CsC4O3SF9 (P2_1) / r²SCAN and r²SCAN+rVV10 / largest electro-optic tensor element rij: 0.39 pm/V / largest EO figure of merit n³r: 1.17 pm/V / highest n³r normalized by the relative permittivity in the field direction: 0.39 pm/V